Fe2WMoS8 [Imm2, no. 44] / rev-vdW-DF2 (remark: another spin order may be lower) / total spin moment: 2.57 μB/formula unit
In2CuMnS4 [Amm2, no. 38] / PBEsol+SOC (remark: another spin order may be lower) / total spin moment per formula unit: 4.16 μB
K8Mg7RuF24 [Pm-3m, no. 221] / r2SCAN+rVV10 / net moment per formula unit: 0.00 μB
Th3N4 [R-3m, no. 166] / r2SCAN+rVV10 / total magnetic moment: 0.00 μB/formula unit
Cu2GaAlS4 [I-4] / r2SCANh / total spin moment: 0.00 μB per formula unit
ScIr2Al [Fm-3m] / PBEsol / total magnetic moment per formula unit: 0.00 μB
FeSe [P6_3/mmc, no. 194] / r2SCAN (remark: not the ground state; doubtful: it relaxed to a cell whose proportions differ from the given one's by over 8%) / total magnetic moment: 3.59 μB/formula unit
LiPtH [P-6m2, no. 187] / r2SCAN+rVV10 / magnetic moment: 0.00 μB/formula unit
Ta2Mo2O11 [R-3m] / r2SCAN+D4 / total spin moment: 0.00 μB/formula unit
TiVMoSe5 [P-3] / r2SCAN+rVV10 (remark: the magnetic order is undecided) / magnetic moment: 0.03 μB per formula unit
PbBiFeTiO6 [Imm2] / LAK (remark: other calculations of this phase find no net moment) / magnetic moment: 5.0 μB/formula unit
Ag2WBr6 [C2/m, no. 12] / r2SCAN+rVV10 (remark: the magnetic order is undecided) / magnetic moment per formula unit: 2.00 μB
VCo4Ni2 [P1] / r2SCAN / total spin moment: 5.90 μB per formula unit
CuTa2O6 [P42/mnm] / r2SCAN / total magnetization: 1.00 μB per formula unit
alpha-Co2Si / r2SCAN+rVV10 / total magnetic moment per formula unit: 1.51 μB
RbEuCu2Se4 [P4mm] / r2SCAN (remark: the magnetic order is undecided) / total magnetic moment: 6.61 μB/formula unit